Task: estimate the r2SCAN+U result for triclinic AgFeO7V2 [P-1, no. 2].
Answer: vibrational free energy (50 K) 68 meV/atom, vibrational free energy (100 K) 66 meV/atom, vibrational free energy (200 K) 54 meV/atom, vibrational free energy (298 K) 35 meV/atom, vibrational free energy (600 K) -60 meV/atom and vibrational free energy (1000 K) -240 meV/atom

Q: What does r2SCAN+U give for rhombohedral CrO2Pd [R-3m, no. 166]?
A: The vibrational free energy (50 K) is 71 meV/atom, the vibrational free energy (100 K) is 70 meV/atom, the vibrational free energy (200 K) is 62 meV/atom, the vibrational free energy (298 K) is 47 meV/atom, the vibrational free energy (600 K) is -34 meV/atom and the vibrational free energy (1000 K) is -197 meV/atom.